First-principles data

monoclinic LiSO3F (space group C2/m, monoclinic) was studied in r²SCAN+rVV10, where its calculated Eg (direct) equals 6.83 eV.

As measured, MoMgO4 (C2/m) has a static permittivity of 7.07 (ceramic, microwave frequency). Within PBE+D3, wolframite-type MoMgO4 (space group P2/c, monoclinic) is found to have a static dielectric constant of 15.

Within r²SCAN+rVV10 with HSE06 band edges, a film of AlB2-type YSi2(10-10) on tetragonal CaHI(001) (remark: this method failed a lab check: a barrier's change between two metals on one substrate) is found to have an Ec − EF at the interface of 1.47 eV and an EF − Ev at the interface of 2.44 eV.

Within HSE06+SOC, holes in Bi2Te3 (space group R3m) is found to have a S (600 K, doping 1e+18 cm⁻³) of -74 μV/K, a S (600 K, doping 1e+19 cm⁻³) of 148 μV/K, a S (600 K, doping 1e+20 cm⁻³) of 236 μV/K and a S (600 K, doping 1e+21 cm⁻³) of 115 μV/K.

rhombohedral RhNi3La2 (space group R-3m, rhombohedral) was studied in r²SCAN, where its reflectance at 450 nm equals 56 %, its reflectance at 550 nm equals 52 %, its reflectance at 633 nm equals 52 % and its reflectance at 650 nm equals 54 %.

Free holes in monazite-type YPO4 was studied in HSE06+SOC (remark: The holes are so heavy that they may hop rather than move in bands, which the calculation assumes), where its S (300 K, doping 1e+18 cm⁻³) equals 733 μV/K, its S (300 K, doping 1e+19 cm⁻³) equals 535 μV/K, its S (300 K, doping 1e+20 cm⁻³) equals 337 μV/K and its S (300 K, doping 1e+21 cm⁻³) equals 141 μV/K.

Within r²SCAN, cubic ordered Mg0.25Zn0.75Se (space group P-43m, cubic) is found to have a unit-cell parameter a of 5.735 angstrom, a mass density of 4.722 g/cm3 and a ⟨dNN⟩ of 2.474 angstrom.

Within HSE, a substitutional Mn impurity at the Ga site next to a substitutional Li impurity at the Ga site in wurtzite GaN is found to have a total magnetic moment in charge state 0 of 2 Bohr magnetons, a total magnetic moment in charge state -1 of 3 Bohr magnetons, a total magnetic moment in charge state -2 of 4 Bohr magnetons and a total magnetic moment in charge state -3 of 5 Bohr magnetons.

Within r²SCAN+rVV10, CuTaPS5 (space group P-1) is found to have a conduction-band effective mass along a of 0.59 m0, an electron effective mass m* along a direction tilted 9° from the reciprocal axis b* of 3.0 m0 and a me* (3° from c*) of 13 m0.

Within HSE, tetragonal Ca2H2BrI (space group P4mm, tetragonal) (constrained to the Sr2H2BrI lattice) is found to have a calculated bandgap energy of 4.2 eV.

tetragonal TaCr2LaBa2O8 (space group P4/mmm, tetragonal) was studied in r²SCAN+U, where its bulk modulus B equals 138 GPa.

Within r²SCAN, monoclinic Zn2PdMg8 (space group C2/m, monoclinic) is found to have a N(EF) of 0.27 per eV per atom.

monoclinic ordered W0.875Mo0.125Te2 (space group Pm, monoclinic) was studied in HSE, where its mass density equals 8.23 g/cm3 and its energy above the lowest-energy combination of other phases equals 0 meV atom⁻¹.

Within r²SCAN, the orthorhombic CoUGe(100) surface (space group Pnma, orthorhombic) is found to have an E_vac − EF of 4.1 eV.

Within HSE, hexagonal AgRbBrF (space group P-6m2, hexagonal) is found to have a calculated bandgap energy of 2.8 eV.

Within r²SCAN with HSE06 band edges, Mo on the Y site in monoclinic Mo4Y2O15 (space group P21/c, monoclinic) (remark: further charges may be stable) is found to have a FWHM at room temperature of the luminescence from electron capture by a centre of charge +2 of 0.59 eV.

the 2D heterostructure MoSe2/InSe was studied in r²SCAN+rVV10 with HSE06 band edges (remark: this method failed a lab check: barrier for holes), where its valence band offset of InSe with respect to MoSe2 equals -0.820 eV.

orthorhombic TaLaO4 was studied in r²SCAN, where its elastic stiffness C44 equals 58.6 GPa, its elastic stiffness C55 equals 105 GPa and its elastic stiffness C66 equals 57.9 GPa.

Within GGA-PBEsol, orthorhombic Pt3Mo (space group Pmmn, orthorhombic) ((100) in-plane biaxial strain of +1.6%, no out-of-plane cell relaxation) is found to have a min. optical phonon freq. at Γ (imag. as negative) of 82.84 cm-1.

Within r²SCAN, monoclinic InPd4Fe (space group C2/m, monoclinic) is found to have an elastic stiffness C11 of 251 GPa, an elastic stiffness C12 of 144 GPa, an elastic stiffness C13 of 94.9 GPa, an elastic stiffness C22 of 214 GPa, an elastic stiffness C23 of 134 GPa and an elastic stiffness C33 of 258 GPa.

cubic PbCaF6 (space group Fm-3m, cubic) (pressure: 4 GPa) was studied in G0W0+BSE, where its binding energy E_bind of the lowest momentum-direct exciton equals 3.060 eV, its photon energy of the first optically allowed exciton resonance equals 5.495 eV and its n(589 nm) with excitonic effects equals 1.448.

Within r²SCAN, orthorhombic Ga2MnSi3 (space group Cmmm, orthorhombic) (remark: the magnetic order is undecided) is found to have a largest site-resolved magnetic moment of 3.37 Bohr magnetons, a magnetisation μ0M of 0.12 T, a magnitude of the spin polarisation P at the Fermi energy of 2 % and a min(E_non-FM) − EFM of -17 meV per magnetic atom.

Within r²SCAN+SOC, electrons in Na5GaGe2 (space group P21/m) (remark: The undoped crystal's own electrons and holes change the coefficient by 10 μV/K or more up to 10¹⁸ per cm³ at 600 K and up to 10¹⁹ at 900 K, and the second set's often at heavier doping and lower temperature too. Those values hang on the gap, and on giving electrons and holes the same relaxation time. r2SCAN usually makes a gap too narrow. HSE06 gives these bands a gap of 0.38 eV) is found to have a S (600 K, doping 1e+18 cm⁻³) of -330 μV/K, a S (600 K, doping 1e+19 cm⁻³) of -234 μV/K, a S (600 K, doping 1e+20 cm⁻³) of -158 μV/K and a S (600 K, doping 1e+21 cm⁻³) of -76 μV/K.

tetragonal SnCa4Te5 (space group I4/mmm, tetragonal) was studied in r²SCAN+rVV10, where its mh* (ab plane) equals 0.076 m0.